Simulation summary

Formula, Symmetry, Theory, Remark, Result
Zr2Zn, I4/mmm, GGA-PBEsol, -, volume of the conventional unit cell (Z = 2) 118.1 Å³; volume per atom 19.68 Å³
BSe, Fmm2, DFT-LDA, -, volume of the unit cell (Z = 8) 256.8 Å³
Hf2PdAl8, P4/mmm, r2SCAN meta-GGA, -, unit cell volume 185.8 Å³; number of formula units Z 1
W3MoS3Se5, P3m1, GFN1-xTB (tight binding), doubtful: it relaxed to a cell whose proportions differ from the given one's by over 8%, unit cell volume 218.9 Å³; number of atoms in the cell 12
Cs2Ag4Cl4IBr, Pm, GGA-PBEsol, -, unit cell volume 372.6 Å³; number of formula units Z 1
RuB8O6, P-3, r2SCAN meta-GGA, -, unit cell volume (Z = 1) 170.2 Å³
Ag4BrCl3, Pm-3m, DFT-LDA, -, unit-cell volume 162.1 Å³; number of formula units Z 1
Sc2NiIr, P4/mmm, r2SCAN meta-GGA, -, unit-cell volume (Z = 1) 64.72 Å³
RbKCdSn, Amm2, r2SCAN meta-GGA, -, unit-cell volume (16 atoms) 640.6 Å³
TaCo, P4/nmm, PET-OMat-S (machine-learned potential), -, volume of the conventional unit cell (Z = 2) 57.73 Å³
ordered Sn0.25Ge0.25Si0.5O2, Immm, SevenNet-0 (machine-learned potential), -, unit-cell volume (24 atoms) 229.8 Å³
LuCo3B2, P6/mmm, r2SCAN+D4, -, unit cell volume 62.10 Å³; number of formula units Z 1
Ti2FeB2, P4/mbm, r2SCAN meta-GGA, -, cell volume 102.5 Å³; number of atoms in the cell 10
Pb3SnTe4, P4/mmm, r2SCAN meta-GGA, -, cell volume 274.4 Å³; number of formula units Z 1; volume per atom 34.30 Å³
CaTl2Se2O8, R-3m, r2SCAN+rVV10, -, "conventional cell volume (hexagonal axes, Z = 3) 598.8 Å³"
Ru, -, optB88-vdW, -, cell volume 27.89 Å³; number of atoms in the cell 2; volume per atom 13.94 Å³
Ga6PNSb4, C222, GGA-PBEsol, -, volume of the unit cell 564.1 Å³; number of atoms in the cell 24
AuSnSb, P4222, PET-MAD-S 1.6 (machine-learned potential), -, unit cell volume (12 atoms) 311.7 Å³; volume per atom 25.97 Å³
BaYAgS2Se, Cmcm, PET-MAD-S 1.6 (machine-learned potential), -, conventional cell volume (Z = 4) 617.2 Å³
WN, I41md, GGA-PBEsol, -, unit cell volume (8 atoms) 80.48 Å³
CaZn7O8, P3m1, r2SCAN+rVV10, -, volume of the unit cell (Z = 1) 196.3 Å³; volume per atom 12.27 Å³
RuGe, Pm-3m, GGA-PBE, -, unit cell volume (Z = 1) 28.01 Å³
Ca3Sn2Se5, I4/mmm, r2SCAN+rVV10, -, cell volume (20 atoms) 527.0 Å³
Li18Ta17ReO36, Cm, r2SCAN meta-GGA, -, conventional cell volume (Z = 2) 1368 Å³; volume per atom 9.500 Å³
Cd2SiO4, Pnma, r2SCAN meta-GGA, -, unit cell volume 366.0 Å³; number of atoms in the cell 28
La3O4Cl, P4/mmm, GGA-PBEsol, -, unit cell volume 150.9 Å³; number of atoms in the cell 8
Ir2SiO6, P4222, r2SCAN meta-GGA, -, cell volume 397.4 Å³; number of atoms in the cell 36
BaAl2Si2, I4/mmm, r2SCAN meta-GGA, -, unit cell volume (Z = 2) 230.2 Å³
Ga2AlAs3, P31m, r2SCAN meta-GGA, -, volume of the conventional unit cell (Z = 2) 273.6 Å³; volume per atom 22.80 Å³
Mg2HgZnTe4, Cm, PET-OMAD-S (machine-learned potential), -, cell volume 516.1 Å³; number of formula units Z 2; volume per atom 32.26 Å³
Zr24W7MoN48, Cm, r2SCAN meta-GGA, -, unit cell volume 1998 Å³; number of formula units Z 2; volume per atom 12.49 Å³
GaN, -, GGA-PBEsol, -, unit-cell volume (4 atoms) 46.16 Å³